According to r²SCAN, quasi-harmonic to first order, at constant pressure, with the electrons' part, if any, tricopper germanide (Cu3Ge) [#194] has a heat capacity at constant pressure at 300 K (r2SCAN) of 100.4 J/(mol K).